Computed values

[DFT (PBEsol)] V4Ru8GaSi3 (Pmmm) (remark: another spin order may be lower): net magnetic moment = 0.87 μB/formula unit
[DFT (PBEsol)] CoRh (P6_3/mmc): net moment per formula unit = 0.00 μB
[r2SCAN+U] Ce2U5O13 (R-3m) (remark: the magnetic order is undecided): total magnetic moment per formula unit = 10.0 μB
[r2SCAN+U] elpasolite-type (NH4)2NaFeF6: net magnetic moment = 0.00 μB per formula unit
[r2SCAN meta-GGA] ScTi9N9 (P-1): net moment per formula unit = 0.00 μB
[r2SCAN meta-GGA] CdInGaGeN4 (Pc): total spin moment per formula unit = 0.00 μB
[r2SCAN meta-GGA] Ti7TaC8 (Fm-3m): net moment per formula unit = 0.00 μB
[r2SCAN meta-GGA] Pt2HfSi (Pnma): net moment = 0.00 μB/formula unit
[r2SCAN meta-GGA] BaAg7F12 (Im-3): total magnetic moment = 3.0 μB/formula unit
[r2SCAN+rVV10] Ta2VSe6 (P-31m): total magnetic moment = 0.00 μB per formula unit
[r2SCAN+U] Tm2V2O7 (P21) (remark: 4f moments left out; the magnetic order is undecided): total magnetic moment = 1.00 μB/formula unit
[DFT (PBEsol)] Ba2FeF6 (I4/mmm) (remark: other calculations of this phase find no net moment): magnetic moment = 4.00 μB per formula unit
[DFT (PBEsol)] BaPtP (P2_13): net magnetic moment = 0.00 μB/formula unit
[r2SCAN+rVV10] Ti2InO (P6_3/mmc): total spin moment = 0.00 μB/formula unit
[r2SCAN+rVV10] Pt2O2(SeO3) (P21/m): total magnetic moment = 0.00 μB/formula unit
[BLYP] LiFeF6 (P312) (remark: another spin order may be lower): magnetic moment per formula unit = 3.00 μB
[r2SCAN+U] AgNi2RuO6 (R3): net magnetic moment = 1.0 μB/formula unit
[r2SCAN meta-GGA] Fe7Ga3 (C2/m): total spin moment = 17.67 μB per formula unit
[r2SCAN meta-GGA] BaCuFeS3 (C2221): magnetic moment per formula unit = 0.00 μB
[r2SCAN meta-GGA] Mn3Nb6O11 (P-3m1): total spin moment = 0.00 μB/formula unit
[DFT-LDA] MnAsSe4 (P-1) (remark: another spin order may be lower): magnetic moment = 2.33 μB/formula unit
[r2SCAN+U+rVV10] Ag2MnI4 (I-42m): net moment = 0.00 μB/formula unit
[r2SCAN meta-GGA] Pb2CdS3 (P-3m1): net magnetic moment = 0.00 μB per formula unit
[r2SCAN+rVV10] Fe4Pt3Co (P-1) (remark: another spin order may be lower): magnetic moment per formula unit = 15.42 μB
[r2SCAN meta-GGA] BaHf4Se8 (R-3m): total spin moment = 0.00 μB per formula unit
[r2SCAN+U] K2MnF5·H2O (P2_1/m): net magnetic moment = 0.00 μB per formula unit
[r2SCAN meta-GGA] AcAu3Zn2 (Cmcm): total spin moment = 0.00 μB per formula unit
[DFT (PBEsol)] YMn2Pb2 (I4/mmm) (remark: not the ground state): total spin moment = 4.84 μB per formula unit
[r2SCAN meta-GGA] NiBe2Ge (I4/mmm): net magnetic moment = 0.00 μB/formula unit
[r2SCAN meta-GGA] Cr2GaN MAX phase: total spin moment = 0.00 μB/formula unit
[r2SCAN meta-GGA] CsPt2Au (C2/m): magnetic moment = 0.00 μB per formula unit
[r2SCAN+rVV10] ZnNb12Se16 (P-1): magnetic moment = 0.00 μB per formula unit